Within DFT (r2SCAN), Ti2VIn (P4/mmm) is found to have a unit cell volume of 69.52 Å³ and a number of formula units Z of 1. In3Al3NP5 (P3m1) was studied in DFT (PBEsol), where its conventional cell volume (12 atoms) equals 253.6 Å³. InAl2PSb2 (Cm) was studied in DFT (PBEsol), where its volume of the unit cell (Z = 2) equals 333.1 Å³ and its volume per atom equals 27.76 Å³. ScSeH (P-6m2) was studied in PET-OMat-S (machine-learned potential), where its unit cell volume (Z = 1) equals 42.03 Å³. LuCuNCl (P3m1) was studied in DFT (PBE), where its unit cell volume (4 atoms) equals 71.27 Å³. Within hybrid DFT (HSE06), SrMgO2 (P4/nmm) is found to have a unit cell volume of 109.2 Å³ and a number of atoms in the cell of 8. Within DFT (PBEsol), Al3PAs2 (P3m1) is found to have a unit-cell volume of 132.4 Å³ and a number of formula units Z of 1. Y3CF5 (P-62m) was studied in DFT (PBEsol), where its unit cell volume (9 atoms) equals 127.5 Å³. SrTh3CN3 (Pm-3m) was studied in HSEsol, where its conventional cell volume equals 140.4 Å³ and its number of atoms in the cell equals 8. PdPt4Ag4 (I4/mmm) was studied in SG4, where its cell volume V (Z = 2) equals 278.8 Å³. Within DFT (PBE), ordered ZnS0.5Se0.5 (Cm) is found to have a unit cell volume of 356.5 Å³ and a number of atoms in the cell of 16. Cd4S3Se (P3m1) was studied in DFT (PBEsol), where its unit cell volume equals 205.2 Å³ and its number of atoms in the cell equals 8. Within r2SCAN+rVV10, C3Sb4 (R-3m) is found to have a volume of the unit cell (hexagonal axes) of 1028 Å³, a number of formula units Z of 6 and a volume per atom of 24.48 Å³. Y2RuPd (P4/mmm) was studied in DFT (r2SCAN), where its cell volume (4 atoms) equals 81.72 Å³. BaAg4La (F-43m) was studied in DFT (r2SCAN), where its conventional cell volume equals 588.4 Å³ and its number of formula units Z equals 4. fcc actinium was studied in DFT (r2SCAN), where its cell volume equals 184.6 Å³ and its number of atoms in the cell equals 4. Within DFT (PBEsol), LaPd6Sn4 (P-6m2) is found to have a unit cell volume of 209.7 Å³ and a number of formula units Z of 1. Within DFT (r2SCAN), BiNb3S6 (P6322) is found to have a conventional cell volume of 418.4 Å³ and a number of atoms in the cell of 20. Within rev-vdW-DF2, Sn(OH)I (P21/m) is found to have a volume of the unit cell of 180.5 Å³ and a number of formula units Z of 2. Mo4HfSiN2 (P-6m2) was studied in DFT (r2SCAN), where its volume of the unit cell equals 109.4 Å³ and its number of atoms in the cell equals 8. Within DFT (PBEsol), AgPb3 (P63/mmc) is found to have a volume of the unit cell (Z = 2) of 212.7 Å³. Within r2SCAN+rVV10, MnP-type ruthenium monoarsenide is found to have a unit cell volume (Z = 4) of 120.6 Å³ and a volume per atom of 15.07 Å³. Within DFT (r2SCAN), MnZn3 (P63/mmc) is found to have a cell volume (Z = 2) of 111.8 Å³ and a volume per atom of 13.98 Å³. SnGeSi4 (P3m1) was studied in DFT (PBEsol), where its unit cell volume (Z = 2) equals 271.7 Å³.